When quadruple perovskite TmCu3Fe4O12 (Im-3) is calculated with DFT-r2SCAN, the Neel temperature without 4f moments is 614 K, the mean field temperature without 4f moments is 851 K, the Curie Weiss temperature without 4f moments is -893 K, the magnon bandwidth is 101 meV and the fastest magnon speed is 31 km/s.